DFT results

| Compound | Symmetry | Method | Remark | Result |
|---|---|---|---|---|
| Li$_2$PbCl$_6$ | P-31m, #162 | r²SCAN+rVV10 | - | volume of the conventional unit cell (9 atoms) 206.7 Å³ |
| tetragonal scheelite BiVO$_4$ | I4$_1$/a, #88 | DFT-PBEsol | - | volume of the conventional unit cell 302.3 Å³; number of formula units Z 4; volume per atom 12.60 Å³ |
| C$_{20}$H$_{24}$Cl$_2$N$_8$Ru | I4, #79 | r²SCAN+rVV10 | - | volume of the conventional unit cell 1092 Å³; number of formula units Z 2 |
| Mg$_4$Ag$_3$Au$_2$ | C2/m, #12 | DFT-r2SCAN | - | volume of the conventional unit cell 319.1 Å³; number of formula units Z 2 |
| YCd$_4$BiO$_4$ | P4/mmm, #123 | DFT-PBE | - | volume of the conventional unit cell (Z = 1) 190.0 Å³ |
| NiPt$_2$Ag$_2$ | I4/mmm, #139 | DFT-r2SCAN | - | volume of the conventional unit cell (10 atoms) 151.1 Å³; volume per atom 15.11 Å³ |
| Cs$_3$TaSe$_4$ | Pnma, #62 | DFT-HSE06 | - | volume of the conventional unit cell 1320 Å³; number of atoms in the cell 32; volume per atom 41.25 Å³ |
| Ag$_2$Zn$_2$SiO$_5$ | Cmcm, #63 | DFT-r2SCAN | - | volume of the conventional unit cell (40 atoms) 619.2 Å³ |
| C$_3$H$_5$AuClN | P2$_1$/m, #11 | r²SCAN+D3(BJ) | - | volume of the conventional unit cell 264.6 Å³; number of atoms in the cell 22 |
| YFeCo | Imma | SevenNet-l3i5 (machine-learned potential) | - | volume of the conventional unit cell (12 atoms) 193.2 Å³ |
| K2AgF5 | P4/mmm | DFT-HSE06 | doubtful: it relaxed to a cell whose proportions differ from the given one's by over 8% | volume of the conventional unit cell (Z = 1) 153.3 Å³ |
| BaZnS$_2$O$_8$ | P-3, #147 | DFT-PBEsol | - | volume of the conventional unit cell (12 atoms) 158.5 Å³ |
| AlRh$_2$O$_6$ | P4$_2$/mnm, #136 | DFT-r2SCAN | - | volume of the conventional unit cell (Z = 2) 177.7 Å³; volume per atom 9.870 Å³ |
| Sc$_4$ZrN$_4$ | R-3m, #166 | DFT-r2SCAN | - | volume of the conventional unit cell (hexagonal axes, 27 atoms) 352.9 Å³ |
| Ga$_3$AlSbAs$_3$ | P3m1, #156 | GFN1-xTB (tight binding) | - | volume of the conventional unit cell (8 atoms) 197.0 Å³ |
| Ta$_3$Mo$_2$ | Fmmm, #69 | MACE-MPA-0 (machine-learned potential) | - | volume of the conventional unit cell 344.0 Å³; number of formula units Z 4 |
| LaOI | P4/nmm, #129 | BEEF-vdW | - | volume of the conventional unit cell 172.4 Å³; number of formula units Z 2; volume per atom 28.74 Å³ |
| K$_5$LiSb$_2$ | R-3m, #166 | SevenNet-0 (machine-learned potential) | - | volume of the conventional unit cell (hexagonal axes) 949.8 Å³; number of formula units Z 3; volume per atom 39.58 Å³ |
| Ag2Cu3Tm | R3m | DFT-r2SCAN | - | volume of the conventional unit cell (hexagonal axes, Z = 3) 281.5 Å³; volume per atom 15.64 Å³ |
| Sc$_3$Ru$_2$Ga | P4/mmm, #123 | DFT-HSE06 | - | volume of the conventional unit cell 102.6 Å³; number of atoms in the cell 6; volume per atom 17.10 Å³ |
| Tl3Sn2TaS6 | C2/m | r²SCAN+rVV10 | - | volume of the conventional unit cell 588.7 Å³; number of formula units Z 2; volume per atom 24.53 Å³ |
| NaCdBi | Pnma, #62 | r²SCAN+rVV10 | - | volume of the conventional unit cell 337.6 Å³; number of atoms in the cell 12 |
| SiGe7 | P3m1 | DFT-PBEsol | - | volume of the conventional unit cell 180.3 Å³; number of formula units Z 1; volume per atom 22.54 Å³ |
| GaSnO(BO3) | Pmc21 | r²SCAN+rVV10 | - | volume of the conventional unit cell (Z = 4) 337.7 Å³; volume per atom 12.06 Å³ |